Calculated properties

Within r²SCAN, CaLa3O4Se3 in Amm2 is found to have a real part of the dielectric function at 633 nm of -1.7 and an ε″(633 nm) of 1.5.
Within r²SCAN, Ba2AuZn2 in C2/m is found to have a real part of the dielectric function at 633 nm of -9.6 and an ε″(633 nm) of 9.5.